At the PBEsol+SOC level, face-centered cubic iridium shows a superconducting London penetration depth of 23 nm, a SC coherence length (ξ) of 2100 nm, a γ (with electron-phonon mass enhancement) of 3.0 mJ/(K² mol of formula units), a density of states at the Fermi level for both spins of 0.89 per eV per atom, a plasma frequency of 10.1 eV and a root-mean-square Fermi velocity of 0.78 ×10⁶ m/s. In the lab, Ir (Fm-3m) shows a Sommerfeld coefficient of 3.19 mJ/(mol K²) (A1).